DFT results

hybrid DFT (HSE06) run on beta-NaS (P63/mmc) finished: unit cell volume (8 atoms) = 178.5 Å³
LAK run on Sn3PbSSe2Te (Pmmm, #47) finished: unit cell volume (Z = 1) = 243.4 Å³
hybrid DFT (HSE06) run on TiCuGaAl (Pmmm, #47) finished: unit cell volume (4 atoms) = 57.93 Å³
hybrid DFT (HSE06) run on K2PdTe2 (Cmc21, #36) finished: unit cell volume = 679.9 Å³, number of atoms in the cell = 20
DFT (LDA) run on HfTiZr2O8 (P1, #1) finished: unit cell volume = 129.6 Å³, number of formula units Z = 1
DFT (r2SCAN) run on Cu11Au7Si2 (C2, #5) finished: unit cell volume (40 atoms) = 554.4 Å³, volume per atom = 13.86 Å³
PBE+U run on Sr3MnV2O9 (P1, #1) finished: unit cell volume = 192.4 Å³, number of atoms in the cell = 15, volume per atom = 12.83 Å³
DFT-PBE run on gamma-zirconium monohydride finished: unit cell volume = 52.39 Å³, number of atoms in the cell = 4, volume per atom = 13.10 Å³
HISS run on theta-Al2Cu (I4/mcm) finished: unit cell volume (12 atoms) = 175.4 Å³, volume per atom = 14.62 Å³
DFT-PBEsol run on Y2Ni3AsCl (R3m, #160) finished: unit cell volume (hexagonal axes) = 358.0 Å³, number of atoms in the cell = 21, volume per atom = 17.05 Å³
DFT (r2SCAN) run on Y2Fe5Co12 (R-3m, #166) finished: unit cell volume (hexagonal axes, 57 atoms) = 737.0 Å³
DFT (r2SCAN) run on ScInAl2As4 (I4/mmm, #139) finished: unit cell volume = 325.6 Å³, number of formula units Z = 2, volume per atom = 20.35 Å³
hybrid DFT (HSE06) run on Ba3MoO6 (P21/c, #14) finished: unit cell volume = 334.8 Å³, number of formula units Z = 2
r2SCAN+U run on Na4NiPd3F12 (R3, #146) finished: unit cell volume (hexagonal axes, 60 atoms) = 789.0 Å³
DFT (r2SCAN) run on TlYCl2F2 (P4/mmm, #123) finished: unit cell volume (Z = 1) = 160.4 Å³
CAM-B3LYP run on LiInO2 (R-3m) finished: unit cell volume (hexagonal axes, Z = 3) = 130.2 Å³
DFT-PBEsol run on Hf5Ti12Pd6Cu2 (I4/mmm, #139) finished: unit cell volume = 821.0 Å³, number of atoms in the cell = 50
DFT (r2SCAN) run on Zr3Mn3Ge2Si (P-62m, #189) finished: unit cell volume (9 atoms) = 150.8 Å³
DFT-PBEsol run on RbSc2Cl7 (Cmmm) finished: unit cell volume (Z = 2) = 513.2 Å³, volume per atom = 25.66 Å³
PET-OMat-S (machine-learned potential) run on NiCu4Al5 (P3m1) finished: unit cell volume = 135.5 Å³, number of atoms in the cell = 10
EAM (force field) run on FeCo2Ni (P4/mmm, #123) finished: unit cell volume = 44.82 Å³, number of formula units Z = 1
PET-MAD-S 1.6 (machine-learned potential) run on CaF2-type nickel disilicide finished: unit cell volume = 154.8 Å³, number of formula units Z = 4
SevenNet-0 (machine-learned potential) run on Ti2SnSiO8 (I-4m2, #119) finished: unit cell volume = 266.9 Å³, number of atoms in the cell = 24
rev-vdW-DF2 run on SbNbCl4I4 (Cmmm, #65) finished: unit cell volume (20 atoms) = 651.9 Å³